LAK run on B2 TiOs [Pm-3m, cubic] finished: unit-cell volume = 30.06 Å³, number of formula units Z = 1
TPSS run on rock-salt hafnium nitride finished: unit cell volume (Z = 4) = 92.75 Å³
LDA run on ZrSi5N8 [I-4] finished: unit cell volume = 288.9 Å³, number of formula units Z = 2
r2SCAN run on Ba6AuScHf2Ti2O18 [Immm, orthorhombic] finished: unit-cell volume (60 atoms) = 821.4 Å³
r2SCAN run on In4SSe [C2/m, monoclinic] finished: unit-cell volume (12 atoms) = 318.5 Å³
PBEsol run on AgLiIn2Te4 [Fmm2, orthorhombic] finished: unit cell volume = 1036 Å³, number of formula units Z = 4, volume per atom = 32.37 Å³
r2SCAN run on FeCo [Amm2] (remark: doubtful: it relaxed to a cell whose proportions differ from the given one's by over 8%) finished: unit cell volume = 137.9 Å³, number of atoms in the cell = 12
PET-OMAD-S (machine-learned potential) run on AgAl3 [Cmmm] finished: volume of the unit cell = 130.2 Å³, number of formula units Z = 2, volume per atom = 16.28 Å³
r2SCAN run on AuAgSn4 [P2/m, monoclinic] finished: cell volume (6 atoms) = 152.4 Å³
PBEsol run on GaAl2Sb3 [I-4m2, tetragonal] finished: volume of the conventional unit cell (Z = 2) = 347.8 Å³, volume per atom = 28.98 Å³
r2SCAN run on KNaSr4Ti4Ta2N12 [P4/nmm, tetragonal] finished: cell volume V = 720.0 Å³, number of formula units Z = 2
r2SCAN run on ZrTiFe4 [P-3m1, trigonal] finished: unit cell volume = 169.8 Å³, number of atoms in the cell = 12